r2SCAN predicts that Ga4 Pd1 Pt2 Sr1 [R-3m] has an interband contribution to ε2 at 0.5 eV of 46, an interband contribution to ε2 at 0.75 eV of 54, an interband contribution to ε2 at 1 eV of 38, an interband contribution to ε2 at 1.25 eV of 24, an interband contribution to ε2 at 1.5 eV of 18 and an interband contribution to ε2 at 2 eV of 12.
r2SCAN predicts that a (111)-oriented surface of Ga1 S8 Ti4 [F-43m] (Ga termination above 4 S and, on the other side, Ti termination above 3 S) has an average surface energy of 0.63 J m⁻² and an average of the principal surface stresses (mean of both faces, tension positive) of -0.1 N/m.
r2SCAN+rVV10 predicts that cubic ScPt(110) on a cubic MgAl2O4(110) substrate (remark: this method failed a lab check: work of separation) has a W_sep of 1.80 J m⁻².
r2SCAN+U predicts that Ce2 Cl2 O7 Ta2 [C2/m] has an EFG tensor eigenvalue Vzz for Ta of 15.0 ×10²¹ V/m², a (Vxx − Vyy)/Vzz at the Ta site of 0.20, a magnitude of the Ta quadrupole coupling constant of 1152 MHz, a highest Ta NQR frequency of 246 MHz, an EFG tensor eigenvalue Vzz for Cl of 3.17 ×10²¹ V/m² and a (Vxx − Vyy)/Vzz at the Cl site of 0.71.
r2SCAN+rVV10 predicts that Cl6 Cs1 K2 Na3 [C2/m] has a mean Bader basin volume V_Bader of Cs of 35.6 Å³, a mean Bader basin volume V_Bader of K of 21.4 Å³, a mean Bader basin volume V_Bader of Na of 9.7 Å³ and a mean Bader basin volume V_Bader of Cl of 36.9 Å³.
HSE06 with spin-orbit coupling predicts that Al5 Cu1 O8 [F-43m] has a computed energy gap of 2.66 eV.
r2SCAN gives Mg4 Pd5 Sb4 [R3m] a real part of the dielectric function at 633 nm of -0.71 and a dielectric loss factor ε″ at 633 nm wavelength of 2.6.
r2SCAN+rVV10 gives NbZn2 [Immm] (on the lattice of NbPd2) a DOS near EF (about ±0.2 eV) of 0.921 states/eV per atom and a mean Fermi velocity ⟨vF⟩ of 3.175 10⁵ m/s.
r2SCAN shifted to the HSE06 gap predicts that Ge2 Na1 O6 Tm1 [C2/c] has a RI at 589 nm (3° from the c axis) of 1.73, a real part of the refractive index for E ∥ b at 589 nm of 1.73 and a refractive index nearly perpendicular to (100) at a wavelength of 589 nm of 1.75.
r2SCAN+rVV10 gives Bi2 In1 [P6/mmm] a ρ_calc of 9.67 g/cm³, a formation energy with respect to competing phases of 101 meV/atom, a cohesive energy (E_coh) of 2.51 eV per atom and a DOS at the Fermi level of 0.47 per eV per atom.
r2SCAN predicts that B1 Fe2 Ga2 La1 [P4/mmm] has a number of 5d electrons per lanthanum atom in filled states of 2.3, a lanthanum 5d band centre (filled states only, Fermi level at zero) of -2.62 eV, a number of 4f electrons per lanthanum atom in filled states of 0.2, a lanthanum 4f band centre (filled states only, Fermi level at zero) of -1.90 eV, a number of 3d electrons per iron atom in filled states of 6.7 and an iron 3d band centre (filled states only, Fermi level at zero) of -2.55 eV.
HSE06 gives Cs1 In5 S8 [C2/m] a computed smallest valence-to-conduction band separation at the same k-point of 2.45 eV and a computed band gap with SOC of 2.36 eV.
r2SCAN predicts that Ni3 Pd13 [Amm2] has a logarithmic volume derivative of the magnetic moment of 0.32 and a modulus of hydrostatic compression of 179 GPa.
r2SCAN+rVV10 predicts that TiIn [P4/mmm] has a ρ_calc of 7.15 g/cm³, a formation energy with respect to competing phases of -36 meV/atom, a cohesive energy (E_coh) of 4.06 eV per atom and a DOS at the Fermi level of 0.72 per eV per atom.
TM gives Ag9Cu9Al17In [R3m] a DOS near EF (about ±0.4 eV) of 0.303 states/eV per atom.
r2SCAN predicts that MgGa2O4 (magnesium gallium oxide) [Imma] has a computed energy gap of 3.46 eV.